{"formula": "orthorhombic La3NiGe2", "sg": "Pnma, no. 62", "case": "Ni 2p core electrons, reference: NiAl, in space group 221", "xc": "DFT (r2SCAN)", "binding energy E_B (E_F = 0) [eV]": 852.34, "XPS binding energy shift [eV]": -0.46, "initial-state core-level shift [eV]": -0.34, "final-state screening contribution to the chemical shift [eV]": -0.11}
{"formula": "B2 nickel monoaluminide", "case": "Al 2p3/2 core electrons", "xc": "hybrid DFT (HSE06)", "binding energy E_B (E_F = 0) [eV]": 72.58}
{"formula": "Co2Al9", "sg": "P21/c", "case": "Al 2p core level, reference: aluminium, in space group 225", "xc": "DFT (r2SCAN)", "binding energy E_B (E_F = 0) [eV]": 72.41, "XPS binding energy shift [eV]": -0.29, "initial-state core-level shift [eV]": -0.48, "final-state screening contribution to the chemical shift [eV]": 0.19}
{"formula": "MAX-phase Ti2GaC", "case": "C 1s core electrons, reference: graphite, in space group 194", "xc": "DFT (r2SCAN)", "binding energy E_B (E_F = 0) [eV]": 281.63, "XPS binding energy shift [eV]": -2.77, "initial-state core-level shift [eV]": -1.61, "final-state screening contribution to the chemical shift [eV]": -1.16}
{"formula": "cubic AlTi3N4", "sg": "Pm-3m, no. 221", "case": "Ti 2p core electrons, reference: titanium, in space group 194", "xc": "DFT (r2SCAN)", "binding energy E_B (E_F = 0) [eV]": 454.76, "XPS binding energy shift [eV]": 0.96, "initial-state core-level shift [eV]": 1.15, "final-state screening contribution to the chemical shift [eV]": -0.19}
{"formula": "orthorhombic Ca3Ni2Ga2", "sg": "Pbcm, no. 57", "case": "Ga 2p core electrons, reference: gallium, in space group 64", "xc": "DFT (r2SCAN)", "binding energy E_B (E_F = 0) [eV]": 1115.46, "XPS binding energy shift [eV]": -0.94, "initial-state core-level shift [eV]": -0.74, "final-state screening contribution to the chemical shift [eV]": -0.20}
{"formula": "monoclinic Y2Mo3Si4", "sg": "P21/c, no. 14", "case": "Mo 3d5/2 core electrons", "xc": "hybrid DFT (HSE06)", "binding energy E_B (E_F = 0) [eV]": 226.52}
{"formula": "tetragonal TiPd2", "sg": "I4/mmm, no. 139", "case": "Ti 2p core electrons, reference: titanium, in space group 194", "xc": "DFT (r2SCAN)", "binding energy E_B (E_F = 0) [eV]": 454.44, "XPS binding energy shift [eV]": 0.64, "initial-state core-level shift [eV]": 0.69, "final-state screening contribution to the chemical shift [eV]": -0.05}
{"formula": "tetragonal Ba5In4Bi5", "sg": "P4nc, no. 104", "case": "In 3d core electrons, reference: indium, in space group 139", "xc": "DFT (r2SCAN)", "binding energy E_B (E_F = 0) [eV]": 443.66, "XPS binding energy shift [eV]": -0.24, "initial-state core-level shift [eV]": -0.28, "final-state screening contribution to the chemical shift [eV]": 0.04}
{"formula": "cubic SRO", "sg": "Pm-3m, no. 221", "case": "Ru 3d core electrons, reference: ruthenium, in space group 194", "xc": "DFT (r2SCAN)", "binding energy E_B (E_F = 0) [eV]": 281.05, "XPS binding energy shift [eV]": 1.05, "initial-state core-level shift [eV]": 1.44, "final-state screening contribution to the chemical shift [eV]": -0.39}
{"formula": "Y2BiO2", "sg": "I4/mmm", "case": "Y 3d core level, reference: yttrium, in space group 194", "xc": "DFT (r2SCAN)", "binding energy E_B (E_F = 0) [eV]": 156.98, "XPS binding energy shift [eV]": 1.18, "initial-state core-level shift [eV]": -0.13, "final-state screening contribution to the chemical shift [eV]": 1.31}
{"formula": "orthorhombic La3Pt4Zn4", "sg": "Immm, no. 71", "case": "Pt 4f core electrons, reference: platinum, in space group 225", "xc": "DFT (r2SCAN)", "binding energy E_B (E_F = 0) [eV]": 71.69, "XPS binding energy shift [eV]": 0.62, "initial-state core-level shift [eV]": -0.13, "final-state screening contribution to the chemical shift [eV]": 0.75}
{"formula": "monoclinic barium pernitride", "sg": "C2/c, no. 15", "case": "N 1s core electrons, reference: TiN, in space group 225", "xc": "DFT (r2SCAN)", "binding energy E_B (E_F = 0) [eV]": 397.63, "XPS binding energy shift [eV]": 0.46, "initial-state core-level shift [eV]": 1.04, "final-state screening contribution to the chemical shift [eV]": -0.58}
{"formula": "Sc10RuAg3", "sg": "P63/mmc", "case": "Ru 3d core level, reference: ruthenium, in space group 194", "xc": "DFT (r2SCAN)", "binding energy E_B (E_F = 0) [eV]": 279.17, "XPS binding energy shift [eV]": -0.83, "initial-state core-level shift [eV]": -1.13, "final-state screening contribution to the chemical shift [eV]": 0.30}
{"formula": "tetragonal Ba5Ge3F", "sg": "I4/mcm, no. 140", "case": "Ge 3d core electrons, reference: germanium, in space group 227", "xc": "DFT (r2SCAN)", "binding energy E_B (E_F = 0) [eV]": 27.65, "XPS binding energy shift [eV]": -1.71, "initial-state core-level shift [eV]": -1.31, "final-state screening contribution to the chemical shift [eV]": -0.40}
{"formula": "trigonal SrAl2Ge2", "sg": "P-3m1, no. 164", "case": "Sr 3d5/2 core electrons", "xc": "hybrid DFT (HSE06)", "remark": "The crystal has few states at the Fermi level, so the lifted electron may raise that level in the supercell, and the energy with it. In r2SCAN such crystals' lines lay up to 0.8 eV above those with the electron taken out", "binding energy E_B (E_F = 0) [eV]": 132.51}